When hexagonal Y3ZnAl3Ge2 in P-62m, #189 is calculated with r2SCAN meta-GGA, the interband ε2 (3 eV) is 20 and the interband ε2 (5 eV) is 6.7.

We ran r2SCAN meta-GGA on tetragonal Sr2RhAu3Ge4 in P-4m2, #115 and found that its interband ε2 (3 eV) is 8.3 and its interband ε2 (5 eV) is 7.0.

When hexagonal Sc3Pd2Al3 in P-62m, #189 is calculated with r2SCAN meta-GGA, the interband ε2 (3 eV) is 12 and the interband ε2 (5 eV) is 8.0.

When orthorhombic BaCaCuSi3 in Fmmm, #69 is calculated with r2SCAN meta-GGA, the interband ε2 (3 eV) is 13 and the interband ε2 (5 eV) is 7.0.

When W2Al in P-3m1 is calculated with r2SCAN meta-GGA, the interband ε2 (0.5 eV) is 28, the interband ε2 (0.75 eV) is 17, the interband ε2 (1 eV) is 14, the interband ε2 (1.25 eV) is 15, the interband ε2 (1.5 eV) is 13 and the interband ε2 (2 eV) is 17.

When tetragonal Mg3Pd12Sn in P4/mmm, #123 is calculated with r2SCAN meta-GGA, the interband ε2 (3 eV) is 10 and the interband ε2 (5 eV) is 4.9.

When TaV2Mo in P4/mmm is calculated with r2SCAN meta-GGA, the interband ε2 (3 eV) is 21 and the interband ε2 (5 eV) is 16.

We ran r2SCAN meta-GGA on La3Ni7Pd2 in R-3m and found that its interband ε2 (3 eV) is 16 and its interband ε2 (5 eV) is 7.6.